Calculated properties

According to r²SCAN, tetragonal AuCuSi2Sr in No. 119 has a Cu NQCC (absolute value) of 2.71 MHz, a highest ν_NQR(Cu) of 1.36 MHz and a (Vxx − Vyy)/Vzz at the Si site of 0.65.
According to r²SCAN, tetragonal Ni9V2Zn in No. 123 has a Zn NQCC (absolute value) of 1.88 MHz and a highest ν_NQR(Zn) of 0.565 MHz.
At the r²SCAN level, Sr2Pd3Sn4Bi in P-4m2 shows a Bi NQCC (absolute value) of 338 MHz and a highest ν_NQR(Bi) of 56.3 MHz.
At the r²SCAN level, tetragonal Au2TaV2 in No. 139 shows a V NQCC (absolute value) of 0.981 MHz and a highest ν_NQR(V) of 0.210 MHz.